Computed values

* NbFe4Ga (space group F-43m): DFT-r2SCAN log moment slope with log volume 1.37, hydrostatic bulk modulus 156 GPa
* InSe2Sr (space group P4/mmm, No. 123): r²SCAN+rVV10 bulk modulus 51 GPa
* MnNiTe2 (space group P2_1/c, No. 14): r²SCAN+rVV10 volume 22.6 Å³/atom
* Pt3Se6Te2V (space group P3m1, No. 156), +2% uniaxial strain along [11-20], other dimensions held: HSE06+D3(BJ) calculated band gap 0.00 eV
* R-Nb2O5 (space group C2/m, No. 12): DFT-r2SCAN isochoric specific heat at 298 K 0.491 J/(g K)
* AsLiNi2P (space group Cmcm, No. 63): DFT-HSE06 volume 13.8 Å³/atom
* Ti2VC3 (space group P-3m1): revTPSS density of states within about 0.2 eV of the Fermi level 0.335 states/eV per atom
* ordered Zn0.5Hg0.5S (space group P3m1, No. 156): DFT (LDA) (remark: without LO-TO splitting) highest zone-center phonon 346 cm-1
* N2SnSr (space group I-42d, No. 122): DFT-r2SCAN energy above hull 0.0 meV/atom, cohesive energy 4.15 eV/atom, density 5.72 g/cm³, formation energy with spin-orbit coupling -0.487 eV/atom
* BaInCu2 (space group R3m): DFT-PBEsol density of states within about 0.2 eV of the Fermi level 0.586 states/eV per atom, mean Fermi velocity 4.666 10⁵ m/s, shear modulus (Hill average) 13.83 GPa, Young's modulus (Hill average) 37.82 GPa, elastic constant C11 85.87 GPa, elastic constant C12 36.97 GPa
* Sc2ZrTiAu8 (space group I4/mmm): PET-OMat-S (machine-learned potential) shear modulus (Hill average) 48.91 GPa, Young's modulus (Hill average) 130.5 GPa, elastic constant C11 229.0 GPa, elastic constant C12 55.28 GPa, elastic constant C13 93.35 GPa, elastic constant C33 250.1 GPa
* CaH6IrNa (space group F-43m, No. 216), holes: r²SCAN with spin–orbit coupling (remark: The holes are so heavy that they may hop rather than move in bands, which the calculation assumes) highest power factor over relaxation time (300 K) 6.2 ×10¹⁰ W/(m K² s), highest power factor over relaxation time (600 K) 4.3 ×10¹⁰ W/(m K² s), highest power factor over relaxation time (900 K) 3.2 ×10¹⁰ W/(m K² s)
* GaInO4Zn (space group P2/m, No. 10), Ga vacancy paired with a substitutional N impurity at the O site, an ordered alloy: PBE0 (remark: the host may rearrange around N_O–v_Ga(+2); the host may rearrange around N_O(+2); the host may rearrange around v_Ga(0); v_Ga can rearrange into a lower defect) binding energy (positive if they attract) (N_O(+2) + v_Ga(0) → N_O–v_Ga(+2)) 6.02 eV
* Si2N2O (space group Cmc21), Al on Si's site next to B on Si's site: DFT-HSE06 net spin moment (charge +1) 3 μB, net spin moment (charge 0) 2 μB, net spin moment (charge -1) 1 μB, net spin moment (charge -2) 0 μB
* KCuRh2Se4 (space group R3m): r²SCAN+rVV10 bulk modulus 77 GPa
* AlTi2V (space group Fm-3m, No. 225), no spin: DFT-r2SCAN volume 15.6 Å³/atom